Computed values

## Sr2PdAs2 (space group C2/m)
HSE06 results
calculated bandgap energy: 0.00 eV